Compound & Symmetry & Functional & Result \\
\hline
orthorhombic Bi2WO6 & No. 41 & DFT-r2SCAN & unit-cell volume 502.2 Å³; number of atoms in the cell 36 \\
tetragonal GeS2 & No. 136 & DFT-PBEsol & unit-cell volume 116.8 Å³; number of atoms in the cell 6 \\
tetragonal Pd2Cu11Zn7 & No. 139 & DFT-r2SCAN & unit-cell volume (40 atoms) 500.0 Å³ \\
tetragonal MgMnFeAs2 & No. 115 & DFT-r2SCAN & unit-cell volume 103.9 Å³; number of atoms in the cell 5 \\
cubic MoCoGa & No. 216 & DFT-PBEsol & unit-cell volume 171.7 Å³; number of formula units Z 4; volume per atom 14.31 Å³ \\
Tl3In5Te4 & P3m1 & PET-OMAD-S (machine-learned potential) & unit-cell volume 372.7 Å³; number of atoms in the cell 12 \\
ZnAl2Si2 & Cmcm & DFT-r2SCAN & unit-cell volume (Z = 32) 2816 Å³ \\
orthorhombic ZrTi7O16 & No. 71 & r2SCANh & unit-cell volume 509.3 Å³; number of formula units Z 2 \\
monoclinic NiPdSi2 & No. 4 & PET-OMat-S (machine-learned potential) & unit-cell volume (Z = 2) 104.2 Å³; volume per atom 13.02 Å³ \\
Zn6SSeTe4 & Cm & Stillinger-Weber (force field) & unit-cell volume 698.1 Å³; number of formula units Z 2; volume per atom 29.09 Å³ \\
monoclinic Zn7Sn3 & No. 12 & PET-OMat-S (machine-learned potential) & unit-cell volume 400.0 Å³; number of formula units Z 2 \\
zinc blende CuCl & - & DFT-PBE & unit-cell volume (8 atoms) 159.3 Å³ \\